Simulation summary

GaSb₀.₆₂₂As₀.₃₇₈ (F4̄3m), configurationally random alloy
functional: hybrid DFT (HSE06)
bandgap Eg (VBM → CB at L): 1.14 eV